Simulation summary

Calculations on CsBaNbS4 [P21/m, No. 11] with r2SCAN+rVV10 yield an elastic constant (C11) of 21.0 GPa, an elastic constant (C12) of 8.1 GPa, an elastic constant (C13) of 13.2 GPa, an elastic constant (C22) of 41.2 GPa, an elastic constant (C23) of 9.7 GPa and an elastic constant (C33) of 33.2 GPa.
With r²SCAN, we obtain for La2Fe2Ge2C [C2/m, No. 12] a mean spins with what they induce (Fe) of 2.06 μB.
Calculations on BaSr2Hf2O7 [I4/mmm, No. 139] with r²SCAN yield an electron Frohlich coupling of 2.91, an electron polaron binding of 178 meV, an electron polaron mass of 1.3 m_e, a hole Frohlich coupling of 4.77, a hole polaron binding of 296 meV and a mean longitudinal polar phonon of 58 meV.
Calculations on ordered Ba1.5Sr1.5SbN [P63/mmc, No. 194] with HSE06 with spin–orbit coupling yield a undoped Seebeck coefficient (c, 600 K) of 271 μV/K and a undoped Seebeck coefficient (c, 900 K) of 184 μV/K.
Calculations on Y3NiN [Cmcm, No. 63] with r²SCAN yield a mean Bader basin volume (Y) of 17.7 Å³, a mean Bader basin volume (Ni) of 30.4 Å³ and a mean Bader basin volume (N) of 16.5 Å³.
With PBEsol, we obtain for AgSn2Sb [R-3m] a formation energy of 0.04 eV/atom.
With r²SCAN, we obtain for V12Al3C8 [P63/mcm, No. 193] a reflectance (450 nm) of 49 %, a reflectance (550 nm) of 53 %, a reflectance (633 nm) of 54 % and a reflectance (650 nm) of 55 %.
With r²SCAN, we obtain for Ba2PdHfO6 [Fm-3m] a static dielectric constant of 23.2.
With r²SCAN, we obtain for YbClF [P4/nmm, No. 129] a bulk over shear modulus of 1.95, a longitudinal sound speed of 3.80 km/s, a transverse sound speed of 2.10 km/s, a mean sound speed of 2.34 km/s, a Debye temperature of 270 K and a minimum lattice thermal conductivity of 0.67 W/(m K).
With r²SCAN, we obtain for HfAl2 [I41/amd] a reflectance (450 nm) of 55 %, a reflectance (550 nm) of 54 %, a reflectance (633 nm) of 56 % and a reflectance (650 nm) of 57 %.
Calculations on ordered Ta3Al0.5Ga0.5 [P-4m2, No. 115] with SevenNet-0 (machine-learned potential) (remark: without LO-TO splitting) yield a highest zone-center phonon of 260 cm-1.
Calculations on In3Ga2Al2Sb7 [I-4m2, No. 119] with r²SCAN yield a volume of 31.7 Å³/atom.
Calculations on K2ScPaSe4 [P2/m, No. 10] with r2SCAN+rVV10 yield a states at the Fermi level of 0.38 per eV per atom.
Calculations on Co3InC [Pm-3m] with HSE06 yield a calculated band gap of 0.00 eV.
Calculations on MgNi2Zn2 [P4/mbm, No. 127] with r²SCAN yield an electrons per atom (filled shells, Ni 3d) of 9.1, a band centre from the Fermi level (filled shells, Ni 3d) of -1.67 eV, an electrons per atom (filled shells, Zn 3d) of 10 and a band centre from the Fermi level (filled shells, Zn 3d) of -7.37 eV.
Calculations on Nb5Si3 [I4/mcm] with r²SCAN yield a mean linear thermal expansion (1000 K) of 6.8 ppm/K and a mean linear thermal expansion (1300 K) of 6.9 ppm/K.
Calculations on CsSnTe3 [P-1, No. 2] with PBEsol (remark: doubtful) yield a mean electronic relative permittivity of 10.07 and a long-wavelength refractive index (mean over directions) of 3.174.
With r2SCAN+U, we obtain for BaNd2CoO5 [Immm, No. 71] an elastic constant (C44) of 37.1 GPa, an elastic constant (C55) of 79.0 GPa and an elastic constant (C66) of 34.8 GPa.
With r2SCAN+rVV10, we obtain for NiMnF8 [C2/m, No. 12] a formation energy of -2.07 eV/atom.
With r²SCAN, we obtain for TiZnSb [P4/nmm, No. 129] a mean interband ε2 from 800 to 2500 nm of 15.
Calculations on Mn6Si2B [P-62m, No. 189] with r²SCAN yield an absorption of a small sphere in water (400 to 700 nm) of 16 μm²/μm³ and an absorption of a small sphere in water (700 to 1350 nm) of 5.2 μm²/μm³.
Calculations on Zn2GeSiAs4 [I-42m] with r²SCAN yield a lattice constant a of 5.569 Å and a lattice constant c of 11.33 Å.
Calculations on C14H19NO5S [P21, No. 4] with r2SCAN+rVV10 yield a field gradient Vzz (N) of -10.8 ×10²¹ V/m², a field gradient's asymmetry (N) of 0.36, a quadrupole coupling size (N) of 5.35 MHz, a highest NQR line (N) of 4.49 MHz, a field gradient Vzz (S) of 6.05 ×10²¹ V/m² and a field gradient's asymmetry (S) of 0.56.
Calculations on Ta3GaC [Cmcm, No. 63] with r²SCAN (remark: metallic, and in good metals electrons carry most of the heat) yield a bulk over shear modulus of 2.23, a longitudinal sound speed of 5.13 km/s, a transverse sound speed of 2.72 km/s, a mean sound speed of 3.04 km/s, a Debye temperature of 370 K and a minimum lattice thermal conductivity of 0.99 W/(m K).